DFT results

According to DFT (PBEsol), Mg2AgInSe4 (space group No. 121) (+1.5% equibiaxial strain in (100)) (remark: doubtful) has an ε(0) of 9.4. At the r2SCAN meta-GGA level, La3TlC (space group No. 221) shows a C_abs/V of a small sphere in water (400–700 nm) of 19 μm²/μm³ and a C_abs/V of a small sphere in water (700–1350 nm) of 5.5 μm²/μm³. At the HSE06 hybrid DFT level, Ti4Ta4SiGe3 (space group No. 38) (+2.4% equibiaxial strain in (100)) shows an average DOS within approximately ±0.4 eV of the Fermi level of 0.434 states/eV per atom, a total energy per atom referenced to zero strain of 23.25 meV atom⁻¹ and a ⟨σ_∥⟩ (tension positive) of 8.842 GPa. According to r²SCAN+rVV10, lithium oxide (111) [Fm-3m] covered by cadmium oxide (100) [Fm-3m] has a W_sep of 0.70 J/m^2, a shortest distance across the interface of 2.02 Å and an interfacial dipole of 1.04 eV. At the r2SCAN meta-GGA level, MnFeGe (space group No. 164) (at T = 600 K) (remark: metallic, and in good metals electrons carry most of the heat; the lattice part leaves out scattering by electrons, so may be too high) shows a phonon thermal conductivity of 1.9 W/mK, an isotopically pure κ_ph of 1.9 W/mK, a κ_lat (grain size 100 nm) of 1.8 W/mK, a lattice thermal diffusivity of 0.62 mm²/s, an isochoric heat capacity Cv of 3.10 MJ/(m³ K) and a heat-capacity-weighted anharmonic linewidth-to-frequency ratio in percent of 7.6. At the HSEsol level, a Sb-on-As substitution (SbAs) in AsP3 (space group No. 8) (on 1 of 12 sublattice sites) shows a calculated E_LUMO − E_HOMO of 0.107 eV. At the r2SCAN meta-GGA level, MgZrCuAg (space group No. 216) shows a mean atoms-in-molecules (AIM) basin volume for Mg of 5.9 Å3, a mean atoms-in-molecules (AIM) basin volume for Zr of 15.8 Å3, a mean atoms-in-molecules (AIM) basin volume for Cu of 22.1 Å3 and a mean atoms-in-molecules (AIM) basin volume for Ag of 26.4 Å3. At the MACE-MPA-0 (machine-learned potential) level, TiTaRe3 (space group No. 42) shows a bulk modulus of 299 GPa. According to r²SCAN+rVV10, cubic sodium selenoantimonate (space group No. 217) has a bulk modulus of 24 GPa. At the r2SCAN meta-GGA level, BaRuO4Cl (space group No. 2) shows an electron effective mass m* of 6.90 m0. According to r²SCAN+U, AgNiFeF6 (space group No. 163) (at T = 300 K) has a phonon thermal conductivity of 2.0 W/mK, an isotopically pure κ_ph of 2.0 W/mK, a κ_lat (grain size 100 nm) of 1.7 W/mK, a lattice thermal diffusivity of 0.75 mm²/s, an isochoric heat capacity Cv of 2.60 MJ/(m³ K) and a heat-capacity-weighted anharmonic linewidth-to-frequency ratio in percent of 3.5. At the r2SCAN meta-GGA level, Ho8Rh5C12 (space group No. 12) shows a maximum ρλ over the transport axes of 65.7 ×10⁻¹⁶ Ω m². At the r2SCAN meta-GGA level, arsenopyrite iron arsenic sulfide (at T = 600 K) shows a third-order force as a percentage of the second-order force for classical thermal displacements of 16, a percentage share of four-phonon interactions in the scattering of heat-conducting phonons of 5 and a 100 × κ_C/(κ_P + κ_C) of 1. At the r2SCAN meta-GGA level, La3O2N (space group No. 70) shows a mean atoms-in-molecules (AIM) basin volume for La of 20.6 Å3, a mean atoms-in-molecules (AIM) basin volume for O of 13.8 Å3 and a mean atoms-in-molecules (AIM) basin volume for N of 15.6 Å3. At the PBEsol+SOC level, Pt3Te2 (space group No. 155) shows a plasma energy ħω_p along a of 3.5 eV and an ω_p (E ∥ c) of 3.5 eV. According to DFT (PBEsol), Sc2ZrIn (space group P4/mmm) has an average DOS within approximately ±0.2 eV of the Fermi level of 0.966 states/eV per atom, a mean carrier speed at the Fermi energy of 2.796 10⁵ m/s, an isotropic shear modulus μ (Hill approximation) of 44.46 GPa, an E_Hill of 111.8 GPa, a C11 of 132.9 GPa and a C12 of 30.46 GPa.